Simulation summary

compound	symmetry	case	theory	remark	result	expt.
C₅H₁₀N₂O₅	C2/c, #15	pressure: 1 GPa	DD-r²SCANH	-	calculated direct gap Eg,dir 8.887 eV	-
MoGe₂	P6₂22, #180	(0001) biaxial strain, ε = -0.75%	HSE06	-	calculated direct gap Eg,dir 0.882 eV; energy difference ΔE with respect to the unstrained lattice 1.840 meV atom⁻¹; average in-plane stress (tensile positive) -2.700 GPa	-
AgBaP	P-6m2, #187	-3% strain applied along the [0001] axis	PBEsol	doubtful: the gap is so narrow that the bands may be crossed or inverted	calculated direct gap Eg,dir 0.773 eV	-
HgSe	Pnma, #62	(100) biaxial strain, ε = -0.75%	r²SCANh	-	calculated direct gap Eg,dir 0.876 eV	unstrained HgSe (F-43m): band gap = 0.0 eV (zero-gap material)
Hg3Zn3S5Se	P3m1	-	HSE06	-	calculated direct gap Eg,dir 1.335 eV	-
TiHfO₄	I4₁md, #109	+3.6% uniaxial deformation along [001], cell otherwise fixed	HSE06	-	calculated direct gap Eg,dir 4.030 eV; energy difference ΔE with respect to the unstrained lattice 22.28 meV atom⁻¹; stress along the uniaxial loading direction (positive for tension) 16.54 GPa	-
AlCr	Fd-3m, #227	(110) biaxial strain, ε = +3%	GW (G₀W₀@HSE06)	-	calculated direct gap Eg,dir 1.213 eV	-
GaKMg₂S₄	I-42m, #121	using the Mg₂AgGaS₄ cell parameters	PBE0	-	calculated direct gap Eg,dir 5.006 eV	-